DFT results

A 2D form of Ge6SnSe8 was studied in r2SCAN, where its IP equals 5.64 eV.
a (001)-oriented Na2Ge3P3 surface [C2/m] was studied in r2SCAN, where its surface IP equals 4.97 eV.
Within HSE06, the (001) facet of paracostibite (CoSbS) (terminated by Sb over Co, from the bulk band edges) is found to have a surface IP of 5.52 eV.
a (001)-oriented Pd2BaSe4 surface [P2_1/m] (terminated by BaSe over Se, from the bulk band edges) was studied in HSE06, where its surface IP equals 3.83 eV.
Within HSE06, the (100) surface of Sr2IrO5 [Pnma] (ending in SrO2 (out of SrIrO2) over O, Ir (out of SrIrO2) and O, from the bulk band edges) is found to have a surface IP of 6.17 eV.
Within r2SCAN, the (100) surface of YAgBr4 [Cmmm] is found to have a surface IP of 6.31 eV.
The (100) surface of Sc2WO6 [P42/mnm] (ending in O over 2 O, from the bulk band edges) was studied in HSE06, where its surface IP equals 8.64 eV.
a (103)-oriented anti-Ruddlesden–Popper Ca4As2O surface [I4/mmm] (terminated by a half layer of Ca over As, from the bulk band edges) was studied in r2SCAN, where its surface IP equals 2.24 eV.
Within r2SCAN+U, the (0001) surface of Ba3NiSb2O9 [P63/mmc] (ending in half a plane of Ni over BaO3, from the bulk band edges) is found to have a surface IP of 5.47 eV.
Within r2SCAN+U+rVV10, a (1-11)-oriented TiVO5H surface [P-1] is found to have a surface IP of 7.51 eV.
The (110) surface of Cu2HgSiSe4 [Pmn21] (ending in HgSe over CuSe, from the bulk band edges) was studied in r2SCAN, where its surface IP equals 4.79 eV.
The (100) surface of CuInSnSe4 [I-4] was studied in r2SCAN, where its surface IP equals 5.63 eV.
Within HSE06, a (110)-oriented ordered Mg0.5Zn0.5S surface [Pna2_1] (terminated by MgS over MgS, from the bulk band edges) is found to have a surface IP of 6.67 eV.
A 2D form of InSbSe3 was studied in r2SCAN, where its IP equals 5.41 eV.
Within r2SCAN+U, a (100)-oriented BiCoO5As surface [P-1] (terminated by BiO over O, from the bulk band edges) is found to have a surface IP of 5.62 eV.
The (001) surface of C4H14F2N2O10P2U2 [P-1] (ending in H (out of NHF) over NF (out of NHF) and H, from the bulk band edges) was studied in r2SCAN+rVV10, where its surface IP equals 6.51 eV.